Computed values

At the DFT-r2SCAN level, HfCrKS<sub>4</sub> [Pm] shows a ΔE<sub>f</sub> of -1.55 eV atom⁻¹.